Computed values

According to r2SCAN+D4, SiHF₃ (R3m) has a cell volume (hexagonal axes) of 217.8 Å³, a number of atoms in the cell of 15 and a volume per atom of 14.52 Å³.
According to r2SCAN+rVV10, COS (R3m) has a cell volume (hexagonal axes) of 178.5 Å³ and a number of formula units Z of 3.
According to DFT (PBEsol), TeSe₃ (Im3̄m) has a cell volume of 191.9 Å³ and a number of formula units Z of 2.
According to r2SCAN+rVV10, C₂₂H₂₈CoN₂O₁₀ (P1̄) has a cell volume (Z = 1) of 574.6 Å³.
According to r2SCAN+rVV10, BeLi₂Se₂ (Ibam) has a cell volume (Z = 4) of 365.8 Å³.
According to DFT (PBE), Ba₂OFCl (Cmme) has a cell volume of 545.3 Å³ and a number of atoms in the cell of 20.
According to WC, Ti2VC (P63/mmc) has a cell volume (Z = 2) of 103.8 Å³.
According to hybrid DFT (HSE06), SiGe₃O₈ (P4̄) has a cell volume of 194.3 Å³ and a number of formula units Z of 1.
At the DFT (PBE) level, ZnErCsSe₃ (Cmcm) shows a cell volume of 740.4 Å³ and a number of atoms in the cell of 24.
According to r2SCAN+rVV10, CuSn2 (Fm-3m) has a cell volume of 262.3 Å³ and a number of atoms in the cell of 12.
At the PET-OMat-S (machine-learned potential) level, AlGa₂PTe₃ (Cm) shows a cell volume of 400.1 Å³ and a number of atoms in the cell of 14.
According to hybrid DFT (HSE06), MoScO₄F (Pnma) has a cell volume (Z = 4) of 518.3 Å³.